AgInGa2 intermetallic in P21/m | r2SCAN meta-GGA | lightness in the CIE L*a*b* color space: 90 | CIELAB a*: -1 | color parameter b*: -1 | C* value in CIELAB color space: 1
La2Mg7 intermetallic in R-3m | r2SCAN meta-GGA | lightness in the CIE L*a*b* color space: 84 | CIELAB a*: 1 | color parameter b*: 6 | C* value in CIELAB color space: 6
Ba2AlSn3 in Cm | r2SCAN meta-GGA | lightness in the CIE L*a*b* color space: 73 | CIELAB a*: 0.00 | color parameter b*: -3 | C* value in CIELAB color space: 3
strontium nickel copper antimonide (Sr2NiCu3Sb4) in P-4m2 | r2SCAN meta-GGA | lightness in the CIE L*a*b* color space: 69 | CIELAB a*: -3 | color parameter b*: -6 | C* value in CIELAB color space: 7
scandium tin sulfide (Sc2SnS) in R3m | r2SCAN meta-GGA | lightness in the CIE L*a*b* color space: 79 | CIELAB a*: -3 | color parameter b*: 8 | C* value in CIELAB color space: 9
molybdenum iron boride (MoFeB2) in Amm2 | r2SCAN meta-GGA | lightness in the CIE L*a*b* color space: 78 | CIELAB a*: -1 | color parameter b*: 6 | C* value in CIELAB color space: 6
Mn2CoPd in P4/mmm | r2SCAN meta-GGA | lightness in the CIE L*a*b* color space: 73 | CIELAB a*: 3 | color parameter b*: -2 | C* value in CIELAB color space: 4
Pt3CuAg2 intermetallic in P-3m1 | r2SCAN meta-GGA | lightness in the CIE L*a*b* color space: 83 | CIELAB a*: 1 | color parameter b*: 6 | C* value in CIELAB color space: 6
VNi6Ga intermetallic in P4/mmm | r2SCAN meta-GGA | lightness in the CIE L*a*b* color space: 87 | CIELAB a*: -2 | color parameter b*: 3 | C* value in CIELAB color space: 4
Ta2NbRu3 in Pmma | r2SCAN meta-GGA | lightness in the CIE L*a*b* color space: 80 | CIELAB a*: 0.00 | color parameter b*: -1 | C* value in CIELAB color space: 1
La2PdAu3Al4 intermetallic in P-4m2 | r2SCAN meta-GGA | lightness in the CIE L*a*b* color space: 77 | CIELAB a*: 0.00 | color parameter b*: 0.00 | C* value in CIELAB color space: 0.00
calcium gallium germanide (Ca4Ga2Ge5) in P2/m | r2SCAN meta-GGA | lightness in the CIE L*a*b* color space: 75 | CIELAB a*: -5 | color parameter b*: -2 | C* value in CIELAB color space: 5
Sc8C4O in R-3m | r2SCAN meta-GGA | lightness in the CIE L*a*b* color space: 67 | CIELAB a*: 5 | color parameter b*: 6 | C* value in CIELAB color space: 7
MgNi3Zn4 intermetallic in P4/mmm | r2SCAN meta-GGA | lightness in the CIE L*a*b* color space: 73 | CIELAB a*: 5 | color parameter b*: 0.00 | C* value in CIELAB color space: 5
Mg5Pt6Ga intermetallic in Immm | r2SCAN meta-GGA | lightness in the CIE L*a*b* color space: 81 | CIELAB a*: 2 | color parameter b*: 2 | C* value in CIELAB color space: 3
ScMg5Cu6 intermetallic in Cmmm | r2SCAN meta-GGA | lightness in the CIE L*a*b* color space: 89 | CIELAB a*: -1 | color parameter b*: 6 | C* value in CIELAB color space: 6